First-principles data

TiSi2O6 (space group C2) / rigid-ion Morse (force field) / unit-cell volume (18 atoms) 258.5 Å³